{"formula": "MgCuSn₂P₄", "sg": "I4̄", "xc": "r2SCAN", "colour CIELAB (L*)": 64, "colour CIELAB (a*)": -4, "colour CIELAB (b*)": 0.00, "colour CIELAB (C*)": 4}